DFT results

Within DFT (r2SCAN), Pr2MgO4 in Cmce is found to have a cell volume of 374.1 Å³ and a number of formula units Z of 4. CdZnTe2 in Cm was studied in MACE-MPA-0+D3(BJ) (machine-learned potential), where its cell volume equals 508.3 Å³ and its number of atoms in the cell equals 16. CMgZr$_{2}$ in P6$_{3}$/mmc was studied in r2SCAN-L, where its cell volume (8 atoms) equals 151.5 Å³. Within DFT (PBEsol), AlCuF$_{6}$ in P3 (remark: doubtful) is found to have a cell volume (Z = 3) of 265.1 Å³. Within PET-OMat-S (machine-learned potential), B2NP in P3m1 is found to have a cell volume (4 atoms) of 35.22 Å³ and a volume per atom of 8.804 Å³. Within PET-MAD-S 1.6 (machine-learned potential), MgO in Pm-3m is found to have a cell volume of 18.09 Å³ and a number of atoms in the cell of 2. Within PET-OMat-S (machine-learned potential), RuPdGe2 in P21 is found to have a cell volume of 120.0 Å³ and a number of formula units Z of 2. Mn$_{3}$V in Pm-3m was studied in SevenNet-0 (machine-learned potential), where its cell volume (4 atoms) equals 45.31 Å³ and its volume per atom equals 11.33 Å³.